## Cs2CoS2 (Ibam)
r2SCAN+rVV10 results
magnetic moment: 0.0 μB/atom